First-principles data

TiMo3N4 in P-3m1; MACE-MPA-0 (machine-learned potential); elastic constant C44 160.4 GPa; Poisson's ratio (Hill average) 0.301; longitudinal speed of sound in a polycrystal 8.819 km/s; transverse speed of sound in a polycrystal 4.703 km/s; elastic Debye temperature 727.4 K